DFT results

- intermetallic Mg<sub>3</sub>Ga [Pm-3m]: r²SCAN+rVV10 density of states within about 0.2 eV of the Fermi level 0.362 states/eV per atom, mean Fermi velocity 10.43 10⁵ m/s, Drude plasma energy (mean over directions) 7.860 eV, resistivity times mean free path, ρλ (mean over directions) 9.195 10⁻¹⁶ Ω m²